Formula & Symmetry & Theory & Unit cell volume (hexagonal axes) [Å³] & Number of formula units Z \\
\hline
MgO₂Zn & R3̄m, #166 & HSE & 114.1 & 3 \\